formula, symmetry, case, theory, energy of the lowest unoccupied d state relative to the CBM (G0W0 on HSE06) [eV]
Ag2CuSO3F4, P1, start: HSE06, spin-polarised G₀W₀@HSE06, 0.48
Ag2NiMnO4, P2/m, start: HSE06, spin-polarised G₀W₀@HSE06, 0.00